Simulation summary

Q: What does DFT-r2SCAN give for MgMnCo$_2$ (space group P4/mmm, #123)?
A: The field gradient Vzz (Mg) is 0.28 ×10²¹ V/m², the field gradient's asymmetry (Mg) is 0.91, the quadrupole coupling size (Mg) is 1.36 MHz, the highest NQR line (Mg) is 0.366 MHz, the field gradient Vzz (Mn) is 1.96 ×10²¹ V/m² and the field gradient's asymmetry (Mn) is 0.65.

Q: What does r2SCAN+rVV10 give for CaMgSnAs$_2$ (space group Cmc2$_1$, #36)?
A: The field gradient Vzz (Ca) is 1.93 ×10²¹ V/m², the field gradient's asymmetry (Ca) is 0.04, the quadrupole coupling size (Ca) is 1.91 MHz, the highest NQR line (Ca) is 0.409 MHz, the field gradient Vzz (Mg) is 0.24 ×10²¹ V/m² and the field gradient's asymmetry (Mg) is 0.99.

Q: What does r2SCAN+rVV10 give for CsGdZnS3 (space group Cmcm)?
A: The field gradient Vzz (Cs) is 6.19 ×10²¹ V/m², the field gradient's asymmetry (Cs) is 0.51, the quadrupole coupling size (Cs) is 0.513 MHz, the highest NQR line (Cs) is 0.107 MHz, the field gradient Vzz (Gd) is 6.93 ×10²¹ V/m² and the field gradient's asymmetry (Gd) is 0.44.

Task: estimate the r2SCAN+rVV10 result for Br6 Li2 Th1 (space group P-31m).
Answer: field gradient Vzz (Li) -0.006 ×10²¹ V/m², field gradient's asymmetry (Li) 0.00, quadrupole coupling size (Li) 0.0054 MHz, highest NQR line (Li) 0.0027 MHz, field gradient Vzz (Th) 10.6 ×10²¹ V/m² and field gradient's asymmetry (Th) 0.00

Q: What does DFT-r2SCAN give for Tb3Cu3Sb4 (space group I-43d)?
A: The field gradient Vzz (Cu) is 0.33 ×10²¹ V/m², the field gradient's asymmetry (Cu) is 0.00, the quadrupole coupling size (Cu) is 1.75 MHz, the highest NQR line (Cu) is 0.877 MHz, the field gradient Vzz (Sb) is -16.9 ×10²¹ V/m² and the field gradient's asymmetry (Sb) is 0.00.

Q: What does r2SCAN+rVV10 give for KSnSb (space group P6$_3$mc, #186)?
A: The field gradient Vzz (Sb) is -13.0 ×10²¹ V/m², the field gradient's asymmetry (Sb) is 0.00, the quadrupole coupling size (Sb) is 171 MHz and the highest NQR line (Sb) is 51.3 MHz.

Q: What does r2SCAN+U+rVV10 give for FeBrCl2 (space group Imma)?
A: The field gradient Vzz (Fe) is 2.71 ×10²¹ V/m², the field gradient's asymmetry (Fe) is 0.11, the field gradient Vzz (Br) is 19.2 ×10²¹ V/m², the field gradient's asymmetry (Br) is 0.52, the quadrupole coupling size (Br) is 144 MHz and the highest NQR line (Br) is 74.9 MHz.

Q: What does DFT-r2SCAN give for SrMgPdGa (space group R3m, #160)?
A: The field gradient Vzz (Sr) is -7.85 ×10²¹ V/m², the field gradient's asymmetry (Sr) is 0.00, the quadrupole coupling size (Sr) is 57.9 MHz, the highest NQR line (Sr) is 9.65 MHz, the field gradient Vzz (Mg) is 3.46 ×10²¹ V/m² and the field gradient's asymmetry (Mg) is 0.00.

Task: estimate the r2SCAN+rVV10 result for YMgAlSe$_4$ (space group Imma, #74).
Answer: field gradient Vzz (Y) 3.20 ×10²¹ V/m², field gradient's asymmetry (Y) 0.08, field gradient Vzz (Mg) 0.52 ×10²¹ V/m², field gradient's asymmetry (Mg) 0.08, quadrupole coupling size (Mg) 2.48 MHz and highest NQR line (Mg) 0.743 MHz

Task: estimate the DFT-r2SCAN result for SrMnIrP$_2$ (space group I$\bar{4}$m2, #119).
Answer: field gradient Vzz (Sr) -2.59 ×10²¹ V/m², field gradient's asymmetry (Sr) 0.00, quadrupole coupling size (Sr) 19.1 MHz, highest NQR line (Sr) 3.18 MHz and field gradient's asymmetry (Mn) 0.03

Q: What does DFT-r2SCAN give for PrNiIn$_4$ (space group Cmcm, #63)?
A: The field gradient Vzz (Ni) is -1.37 ×10²¹ V/m², the field gradient's asymmetry (Ni) is 0.41, the quadrupole coupling size (Ni) is 5.38 MHz and the highest NQR line (Ni) is 2.77 MHz.

Q: What does DFT-r2SCAN give for CaMgGa (space group Pnma, #62)?
A: The field gradient Vzz (Ca) is 1.13 ×10²¹ V/m², the field gradient's asymmetry (Ca) is 0.27, the quadrupole coupling size (Ca) is 1.11 MHz, the highest NQR line (Ca) is 0.236 MHz, the field gradient Vzz (Mg) is 0.48 ×10²¹ V/m² and the field gradient's asymmetry (Mg) is 0.53.

Task: estimate the DFT-r2SCAN result for Sr$_2$CoRu$_3$Si$_4$ (space group P$\bar{4}$m2, #115).
Answer: field gradient Vzz (Sr) -7.85 ×10²¹ V/m², field gradient's asymmetry (Sr) 0.01, quadrupole coupling size (Sr) 57.9 MHz, highest NQR line (Sr) 9.65 MHz, field gradient Vzz (Co) -3.38 ×10²¹ V/m² and field gradient's asymmetry (Co) 0.00

Q: What does r2SCAN+rVV10 give for Fr5NaI6 (space group C2/m)?
A: The field gradient Vzz (Na) is 0.191 ×10²¹ V/m², the field gradient's asymmetry (Na) is 0.05, the quadrupole coupling size (Na) is 0.481 MHz and the highest NQR line (Na) is 0.241 MHz.

Task: estimate the r2SCAN+rVV10 result for La$_6$InSb$_2$Te$_3$ (space group C2/m, #12).
Answer: field gradient Vzz (In) 7.97 ×10²¹ V/m², field gradient's asymmetry (In) 0.14, quadrupole coupling size (In) 149 MHz, highest NQR line (In) 24.8 MHz, field gradient Vzz (Sb) 1.96 ×10²¹ V/m² and field gradient's asymmetry (Sb) 0.06

Task: estimate the DFT-r2SCAN result for Sr$_3$MgIrO$_6$ (space group R$\bar{3}$c, #167).
Answer: field gradient Vzz (Sr) 4.14 ×10²¹ V/m², field gradient's asymmetry (Sr) 0.17, quadrupole coupling size (Sr) 30.5 MHz, highest NQR line (Sr) 5.08 MHz, field gradient Vzz (Mg) -1.55 ×10²¹ V/m² and field gradient's asymmetry (Mg) 0.21